Crystal  Space group  System  Functional  Remark  Calculated energy band gap [eV]
tetragonal Lu2Ti2O5Se2  I4/mmm, #139  -  HSE06  -  1.22
tetragonal ScZr2Co  P4mm, #99  -  r2SCAN  -  0.00
monoclinic Zn18Al11  Cm, #8  -  r2SCAN  -  0.00
monoclinic C28H16N2  C2/c, #15  +3.6% shear strain between [010] and [001]  DD-r2SCANH  doubtful: the k-mesh, or the interpolation on it, may be too coarse  2.73